| formula | space group | system | method | result |
|---|---|---|---|---|
| CsAuCl₃ | I4̄2m | spin polarization neglected | r2SCAN+rVV10 | calculated least direct gap 1.95 eV |
| Bi₂Ge₂AsTe₅ | R3̄m | - | r2SCAN+D4 | energy of formation -0.10 eV/atom |